{"formula": "BaSrZnSeO₆", "sg": "F4̄3m, No. 216", "xc": "MACE-MPA-0 (machine-learned potential)", "volume of the unit cell (Z = 4) [Å³]": 511.5}
{"formula": "HfBe", "sg": "Cmcm, No. 63", "xc": "r2SCAN meta-GGA", "volume of the unit cell [Å³]": 124.1, "number of formula units Z": 4}
{"formula": "Ti₂IrCo₂NiAl₂", "sg": "P4̄m2, No. 115", "xc": "r2SCAN meta-GGA", "volume of the unit cell (8 atoms) [Å³]": 104.4}
{"formula": "low quartz (SiO₂)", "xc": "PET-OMAD-S (machine-learned potential)", "volume of the unit cell [Å³]": 116.0, "number of formula units Z": 3}
{"formula": "Mg₄HgO₅", "sg": "C2/m, No. 12", "xc": "DFT (PBEsol)", "volume of the unit cell [Å³]": 208.6, "number of atoms in the cell": 20, "volume per atom [Å³]": 10.43}
{"formula": "Ti6CrBi2", "sg": "P-62m", "xc": "r2SCAN meta-GGA", "volume of the unit cell (9 atoms) [Å³]": 169.2}
{"formula": "SrHfAs₂", "sg": "R3̄m, No. 166", "xc": "r2SCAN+rVV10", "volume of the unit cell (hexagonal axes) [Å³]": 291.2, "number of atoms in the cell": 12}
{"formula": "HfZrS₂Se₂", "sg": "Cm, No. 8", "xc": "PET-OMat-S+D3(BJ) (machine-learned potential)", "volume of the unit cell [Å³]": 276.5, "number of formula units Z": 2}
{"formula": "RhTaO₄", "sg": "Cmmm, No. 65", "xc": "r2SCAN meta-GGA", "volume of the unit cell (Z = 2) [Å³]": 133.8}
{"formula": "TlU(AsO₄)₂", "sg": "P3̄m1, No. 164", "xc": "r2SCAN+U", "volume of the unit cell (12 atoms) [Å³]": 219.5}
{"formula": "GeSi₃", "sg": "R3m, No. 160", "xc": "GFN1-xTB (tight binding)", "volume of the unit cell (hexagonal axes) [Å³]": 540.3, "number of formula units Z": 6, "volume per atom [Å³]": 22.51}
{"formula": "L12 Ag₃Au", "sg": "Pm3̄m, No. 221", "xc": "DFT (PBEsol)", "volume of the unit cell (4 atoms) [Å³]": 66.73}
{"formula": "Ag₂Se₃", "sg": "Immm, No. 71", "xc": "MACE-MPA-0 (machine-learned potential)", "volume of the unit cell (Z = 2) [Å³]": 229.8}
{"formula": "VZn2Ga", "sg": "C2/m", "xc": "DFT (PBEsol)", "volume of the unit cell (Z = 2) [Å³]": 107.8}
{"formula": "Pt6InGe", "sg": "Fmmm", "xc": "SevenNet-0 (machine-learned potential)", "volume of the unit cell [Å³]": 518.8, "number of formula units Z": 4}
{"formula": "LuSeCl", "sg": "Pmmn, No. 59", "xc": "r2SCAN+rVV10", "volume of the unit cell [Å³]": 161.8, "number of formula units Z": 2}